DFT results

formula  symmetry  functional  result
triclinic Zr24IrO47  P1  DFT (PBEsol)  volume of the unit cell 845.3 Å³; number of formula units Z 1
rhombohedral Y2SiSe  R-3m  HSE06 hybrid DFT  conventional cell volume (hexagonal axes, Z = 3) 297.0 Å³; volume per atom 24.75 Å³
rhombohedral ordered Ge0.5Si0.5C  R3m  DFT (PBEsol)  cell volume (hexagonal axes) 138.5 Å³; number of atoms in the cell 12; volume per atom 11.54 Å³
rhombohedral Zr5As2Te4  R-3m  r2SCAN+rVV10  cell volume (hexagonal axes) 804.9 Å³; number of atoms in the cell 33; volume per atom 24.39 Å³
tetragonal CeAsSb  P4/nmm  SevenNet-0 (machine-learned potential)  volume of the unit cell (6 atoms) 154.8 Å³
cubic CsHgCl3  Pm-3m  PET-OMat-S (machine-learned potential)  cell volume 157.4 Å³; number of atoms in the cell 5
CaCu2O2  I41/amd  r2SCAN meta-GGA  unit cell volume 262.3 Å³; number of formula units Z 4
orthorhombic V2RuB2  Cmmm  r2SCAN meta-GGA  cell volume 99.20 Å³; number of atoms in the cell 10